We ran DFT-PBEsol on Sc6AlGaN2 [Fm-3m] and found that its conventional cell volume is 660.1 Å³ and its number of formula units Z is 4.
When Ca2PbGeN4 [Pmn21] is calculated with DFT (r2SCAN), the conventional cell volume (16 atoms) is 254.1 Å³.
When Cs2HfF6 [Fm-3m] is calculated with PBE0, the conventional cell volume is 833.0 Å³ and the number of formula units Z is 4.
When Cu2TeI6 [R-3] is calculated with rVV10, the conventional cell volume (hexagonal axes, Z = 3) is 967.7 Å³.
When Hg3S2Se [Cm] is calculated with MACE-MPA-0 (machine-learned potential), the conventional cell volume (Z = 4) is 682.1 Å³.
We ran MS-B86bl on TaNiSi2 [Cmcm] (remark: doubtful: it relaxed to a cell whose proportions differ from the given one's by over 8%) and found that its conventional cell volume is 216.3 Å³, its number of formula units Z is 4 and its volume per atom is 13.52 Å³.
We ran r2SCAN+SOC on SrPt3Ga2 [P6/mmm] and found that its conventional cell volume is 109.7 Å³ and its number of formula units Z is 1.
When Sc6Fe2Zn [Immm] is calculated with DFT (r2SCAN), the conventional cell volume is 723.6 Å³, the number of formula units Z is 4 and the volume per atom is 20.10 Å³.
When SrFeF4 [I4/mcm] is calculated with r2SCAN+U, the conventional cell volume (24 atoms) is 353.8 Å³.
When Fe5CoP3 [Ama2] is calculated with DFT (r2SCAN), the conventional cell volume is 392.0 Å³ and the number of formula units Z is 4.
We ran PET-OMAD-S (machine-learned potential) on LiZnAs [P63/mmc] and found that its conventional cell volume is 105.9 Å³ and its number of atoms in the cell is 6.
When Tb6Zr6N11 [R-3m] is calculated with DFT (r2SCAN), the conventional cell volume (hexagonal axes, 69 atoms) is 960.5 Å³.
When Ag5In [Pmm2] is calculated with DFT (LDA), the conventional cell volume is 204.2 Å³ and the number of atoms in the cell is 12.
When Cs2CdGe3Se8 [P212121] is calculated with RPBE (remark: it relaxed far from the starting structure), the conventional cell volume (Z = 4) is 2258 Å³ and the volume per atom is 40.32 Å³.
When C26H12Se8 [P-1] is calculated with HSE06+D3(BJ), the conventional cell volume (Z = 2) is 1230 Å³.
We ran DFT (r2SCAN) on Sr3Sc4O9 [R32] and found that its conventional cell volume (hexagonal axes, Z = 3) is 657.1 Å³.
When FeBr2 [Pbcn] is calculated with r2SCAN+U+rVV10, the conventional cell volume is 293.8 Å³ and the number of atoms in the cell is 12.
When SiC2O6 [C222] is calculated with DFT-PBEsol, the conventional cell volume (18 atoms) is 177.6 Å³.
We ran BLYP on Pt2Al [Fm-3m] and found that its conventional cell volume (12 atoms) is 210.4 Å³ and its volume per atom is 17.53 Å³.
We ran DFT-PBE on tuite (Ca3P2O8) and found that its conventional cell volume (hexagonal axes) is 465.0 Å³ and its number of atoms in the cell is 39.
We ran DFT-PBEsol on ScZrNi2 [Fm-3m] and found that its conventional cell volume is 249.2 Å³ and its number of formula units Z is 4.
When NaCl-type SrS is calculated with DFT (r2SCAN), the conventional cell volume is 221.1 Å³, the number of formula units Z is 4 and the volume per atom is 27.64 Å³.
When Zr2TcAl [P4/mmm] is calculated with DFT (r2SCAN), the conventional cell volume (Z = 1) is 74.04 Å³.
When Mg3Ag2In [P4/mmm] is calculated with DFT (r2SCAN), the conventional cell volume is 117.1 Å³, the number of formula units Z is 1 and the volume per atom is 19.52 Å³.